CsGeF3 in R3c, #161; DFT (r2SCAN) (remark: without LO-TO splitting); highest zone-center phonon 557 cm-1
Cs2ZrSe3 in Cmcm, #63; r2SCAN+rVV10 (remark: without LO-TO splitting); highest zone-center phonon 296 cm-1
LiRhTe2 in R-3m, #166; hybrid DFT (HSE06) (remark: without LO-TO splitting); highest zone-center phonon 210 cm-1
KNaZnO2 in C2/c, #15; DFT (r2SCAN) (remark: without LO-TO splitting); highest zone-center phonon 540 cm-1